Simulation summary

Crystal	Symmetry	Functional	Result
Tl3Cd2SnF9 (thallium cadmium tin fluoride)	P-3m1, trigonal	r2SCAN meta-GGA	average Tl Bader charge 0.87 e; average Cd Bader charge 1.48 e; average Sn Bader charge 1.70 e; average F Bader charge -0.81 e
Cs5KI6 (cesium potassium iodide)	C2/m, monoclinic	r2SCAN+rVV10	average Cs Bader charge 0.81 e; average K Bader charge 0.85 e; average I Bader charge -0.82 e
V-Mo-Sn compound V4Mo3Sn	P4/mmm, tetragonal	r2SCAN meta-GGA	average V Bader charge 0.66 e; average Mo Bader charge -0.62 e; average Sn Bader charge -0.79 e
V-Cr-Al compound VCrAl	P3m1, trigonal	r2SCAN meta-GGA	average V Bader charge 0.27 e; average Cr Bader charge -0.40 e; average Al Bader charge 0.13 e
Cs2KTl3Br6 (cesium potassium thallium bromide)	C2/m, monoclinic	r2SCAN+rVV10	average Cs Bader charge 0.82 e; average K Bader charge 0.84 e; average Tl Bader charge 0.66 e; average Br Bader charge -0.74 e
La2MgN2I2	I4/mmm, tetragonal	r2SCAN+rVV10	average La Bader charge 1.83 e; average Mg Bader charge 1.68 e; average N Bader charge -1.93 e; average I Bader charge -0.74 e
Sr-Ca-Au-Al compound SrCaAuAl	Amm2, orthorhombic	r2SCAN meta-GGA	average Sr Bader charge 1.31 e; average Ca Bader charge 1.33 e; average Au Bader charge -2.36 e; average Al Bader charge -0.28 e
Y2Ni4SnGe3 (yttrium nickel tin germanide)	P-4m2, tetragonal	r2SCAN meta-GGA	average Y Bader charge 1.75 e; average Ni Bader charge -0.55 e; average Sn Bader charge 0.10 e; average Ge Bader charge -0.46 e
Zr-Ta-Rh compound Zr2TaRh3	Immm, orthorhombic	r2SCAN meta-GGA	average Zr Bader charge 1.64 e; average Ta Bader charge 1.40 e; average Rh Bader charge -1.56 e
Pt-Ag-Au compound PtAgAu2	P4/mmm, tetragonal	r2SCAN meta-GGA	average Pt Bader charge -0.20 e; average Ag Bader charge 0.34 e; average Au Bader charge -0.07 e
Th3AlC3 (thorium aluminum carbide)	P4/mmm, tetragonal	r2SCAN meta-GGA	average Th Bader charge 1.95 e; average Al Bader charge 0.86 e; average C Bader charge -2.23 e
Na3Ca2MoO6	C2/m	r2SCAN+U	average Na Bader charge 0.87 e; average Ca Bader charge 1.53 e; average Mo Bader charge 2.59 e; average O Bader charge -1.37 e
MgIrTaO6 (magnesium iridium tantalum oxide)	P42nm, tetragonal	r2SCAN meta-GGA	average Mg Bader charge 1.77 e; average Ir Bader charge 2.13 e; average Ta Bader charge 3.04 e; average O Bader charge -1.16 e
CsUZrTe5 (cesium uranium zirconium telluride)	Pmma, orthorhombic	r2SCAN+rVV10	average Cs Bader charge 0.79 e; average U Bader charge 1.71 e; average Zr Bader charge 1.60 e; average Te Bader charge -0.82 e
C10H10MnN8O6	P-1, triclinic	r2SCAN+rVV10	average Mn Bader charge 1.57 e; average C Bader charge 1.07 e; average O Bader charge -1.28 e; average N Bader charge -1.09 e; average H Bader charge 0.42 e
Ca3Rh4Ge13	Pm-3n	r2SCAN meta-GGA	average Ca Bader charge 1.39 e; average Rh Bader charge -0.86 e; average Ge Bader charge -0.06 e
Hf2FeRh	P4/mmm	r2SCAN meta-GGA	average Hf Bader charge 1.43 e; average Fe Bader charge -1.05 e; average Rh Bader charge -1.82 e
Mn5V(PO4)6	P1, triclinic	r2SCAN+U	average Mn Bader charge 1.88 e; average V Bader charge 2.33 e; average P Bader charge 3.90 e; average O Bader charge -1.46 e
Y8P3NSe3	R-3m, rhombohedral	r2SCAN meta-GGA	average Y Bader charge 1.67 e; average P Bader charge -2.16 e; average N Bader charge -2.06 e; average Se Bader charge -1.61 e
Ti2Co4Ga3	P-3m1	r2SCAN meta-GGA	average Ti Bader charge 1.34 e; average Co Bader charge -0.57 e; average Ga Bader charge -0.13 e
Cu2IrS4 (copper iridium sulfide)	Imma, orthorhombic	r2SCAN meta-GGA	average Cu Bader charge 0.69 e; average Ir Bader charge 0.70 e; average S Bader charge -0.52 e
PbCd2Br6 (lead cadmium bromide)	C2/m, monoclinic	r2SCAN+rVV10	average Pb Bader charge 1.17 e; average Cd Bader charge 1.08 e; average Br Bader charge -0.56 e
Gd2(SO4)3	R-3c, rhombohedral	r2SCAN meta-GGA	average Gd Bader charge 2.36 e; average S Bader charge 4.16 e; average O Bader charge -1.43 e
Ta-Nb-W compound TaNb2W	Fm-3m, cubic	r2SCAN meta-GGA	average Ta Bader charge 0.11 e; average Nb Bader charge 0.42 e; average W Bader charge -0.94 e
Ce5ON4	Immm	r2SCAN meta-GGA	average Ce Bader charge 1.71 e; average O Bader charge -1.43 e; average N Bader charge -1.78 e
KMgMoF6 (potassium magnesium molybdenum fluoride)	Imma, orthorhombic	r2SCAN+U	average K Bader charge 0.93 e; average Mg Bader charge 1.79 e; average Mo Bader charge 2.18 e; average F Bader charge -0.82 e
NdMoO4Cl	Pbam, orthorhombic	r2SCAN meta-GGA	average Nd Bader charge 2.31 e; average Mo Bader charge 2.76 e; average O Bader charge -1.08 e; average Cl Bader charge -0.75 e
FrNb(AsO4)2	C2/m	r2SCAN meta-GGA	average Fr Bader charge 0.94 e; average Nb Bader charge 2.99 e; average As Bader charge 2.86 e; average O Bader charge -1.21 e
AgIn3Te4	P-4m2	r2SCAN+rVV10	average Ag Bader charge 0.13 e; average In Bader charge 0.73 e; average Te Bader charge -0.58 e
CmIBr2	C2/m, monoclinic	r2SCAN+rVV10	⟨q_Bader⟩(Cm) 1.89 e; average I Bader charge -0.59 e; average Br Bader charge -0.65 e
C8H16Ba2O14	P-1, triclinic	r2SCAN+rVV10	average Ba Bader charge 1.71 e; average H Bader charge 0.49 e; average C Bader charge 0.85 e; average O Bader charge -1.29 e
Nb4SnGeC2	P-6m2, hexagonal	r2SCAN meta-GGA	average Nb Bader charge 1.33 e; average Sn Bader charge -0.67 e; average Ge Bader charge -0.92 e; average C Bader charge -1.87 e